Computed values

* a-Hf–O (33.3 at.% Hf and 66.7 at.% O), point defect Re_Hf, mean across sites: HSE06 hybrid DFT (remark: this method missed its lab check; a learned potential made the glass) E_vert(0→-1) referenced to the valence band maximum 4.97 eV, vertical transition level (0 → -1), depth below the conduction band minimum 0.65 eV, E_vert(-1→0) referenced to the valence band maximum 2.28 eV, vertical transition level (-1 → 0), depth below the conduction band minimum 3.33 eV
* amorphous Nb2O5, interstitial Ag, mean over sites: HSE06 hybrid DFT (remark: this method missed its lab check; a learned potential made the glass; only 1 of 6 sites gave a value) E_vert(+3→+2) referenced to the valence band maximum 2.20 eV, vertical transition level (+3 → +2), depth below the conduction band minimum 2.03 eV
* a-Si–N–O (40 at.% Si, 40 at.% N and 20 at.% O), point defect C_i, mean across sites: HSE06 hybrid DFT (remark: this method missed its lab check in oxides; a learned potential made the glass; often inside a band) E_vert(-1→-2) referenced to the valence band maximum 4.99 eV, vertical transition level (-1 → -2), depth below the conduction band minimum -0.31 eV
* a-Hf–Si–O (16.7 at.% Hf, 16.7 at.% Si and 66.7 at.% O), point defect Te_Hf, mean across sites: HSE06 hybrid DFT (remark: this method missed its lab check; a learned potential made the glass) E_vert(+2→+1) referenced to the valence band maximum 3.75 eV, vertical transition level (+2 → +1), depth below the conduction band minimum 2.19 eV, E_vert(+1→0) referenced to the valence band maximum 2.44 eV, vertical transition level (+1 → 0), depth below the conduction band minimum 3.50 eV, E_vert(-1→0) referenced to the valence band maximum 1.74 eV, vertical transition level (-1 → 0), depth below the conduction band minimum 4.20 eV
* a-Ga–O (40 at.% Ga and 60 at.% O), point defect O_i, mean across sites: HSE06 hybrid DFT (remark: this method missed its lab check; a learned potential made the glass; only 3 of 6 sites gave a value) E_vert(0→+1) referenced to the valence band maximum 0.02 eV, vertical transition level (0 → +1), depth below the conduction band minimum 3.74 eV